First-principles data

Q: What does r2SCAN give for Sc5GeSe5 (space group C2/m, no. 12)?
A: The shear modulus is 50.2 GPa, the Young's modulus is 122 GPa, the Poisson ratio is 0.22, the density is 4.73 g/cm³, the hydrostatic bulk modulus is 72.7 GPa and the universal anisotropy index is 0.39.

Task: estimate the r2SCAN+rVV10 result for Sn3As2Te6 (space group P-3, no. 147).
Answer: interband onset 0.36 eV, sunlight absorbed by an opaque piece 50 %, daylight through a 10 nm film 19 %, width of hyperbolic range 0.00 eV and mean interband ε2 from 800 to 2500 nm 13